First-principles data

BaCaRu2O6 in I-42m by MACE-MPA-0 (machine-learned potential) => cell volume V (20 atoms) 253.4 Å³, volume per atom 12.67 Å³
Y2Au5In in R-3m by DFT-r2SCAN => conventional cell volume (hexagonal axes) 492.2 Å³, number of formula units Z 3